Computed values

crystal	space group	system	functional	remark	result
Sb4S3	R-3m, no. 166	-	r2SCAN+rVV10	-	sunlight absorbed by an opaque piece 51 %; daylight through a 10 nm film 15 %; width of hyperbolic range 0.00 eV; mean interband ε2 from 800 to 2500 nm 10
intermetallic Y3Mg3PdGa2	P-62m, no. 189	-	r2SCAN	-	formation energy -0.6 eV/atom
strontium thorium bromide SrThBr6	Pmma, no. 51	strontium self-interstitial	r2SCAN+rVV10 with HSE06 band edges	further charges may be stable	unpaired electrons (charge +2) 0.00; unpaired electrons (charge +1) 1
a-Ga13Te69Se18 (at.%)	-	-	r2SCAN+rVV10	a learned potential made the glass	harmonic heat capacity (100 K) 0.180 J/(g K); harmonic heat capacity (150 K) 0.201 J/(g K); harmonic heat capacity (200 K) 0.210 J/(g K); harmonic heat capacity (250 K) 0.215 J/(g K); harmonic heat capacity (300 K) 0.218 J/(g K); harmonic heat capacity (400 K) 0.220 J/(g K)
magnesium gallium antimonide Mg14GaSb	Amm2, no. 38	-	r2SCAN	-	elastic constant (C44) 18.9 GPa; elastic constant (C55) 14.9 GPa; elastic constant (C66) 14.6 GPa
intermetallic ScMg2Zn3	P-3m1, no. 164	-	r2SCAN	metallic, and in good metals electrons carry most of the heat	bulk over shear modulus 1.76; longitudinal sound speed 5.06 km/s; transverse sound speed 2.87 km/s; mean sound speed 3.19 km/s; Debye temperature 367 K; minimum lattice thermal conductivity 0.89 W/(m K)
LiCuHgSiS4	I-4	-	PET-OMat-S+D3(BJ) (machine-learned potential)	-	elastic constant C44 31.61 GPa; Poisson's ratio (Hill average) 0.331; longitudinal speed of sound in a polycrystal 4.519 km/s; transverse speed of sound in a polycrystal 2.269 km/s; elastic Debye temperature 282.3 K
intermetallic CrFe14Al	P4/mmm, no. 123	-	r2SCAN	-	field gradient Vzz (Cr) 0.69 ×10²¹ V/m²; field gradient's asymmetry (Cr) 0.00; quadrupole coupling size (Cr) 2.51 MHz; highest NQR line (Cr) 1.25 MHz; field gradient Vzz (Al) 0.20 ×10²¹ V/m²; field gradient's asymmetry (Al) 0.00
CsAgH2I4	I422, no. 97	-	HSE06	-	lowest optical phonon at the zone centre (negative if imaginary) -69.84 cm⁻¹
potassium gallium antimonide K2GaSb2	Pnma, no. 62	-	HSE06	-	calculated band gap 1.6 eV
Ta5Mn	P4/mmm	-	r2SCAN	-	nearest neighbours (Ta–Mn) 2.70 Å; nearest neighbours (Ta–Ta) 2.83 Å
gold tin fluoride Au2SnF8	P-1, no. 2	-	HSE06	-	calculated least direct gap 3.14 eV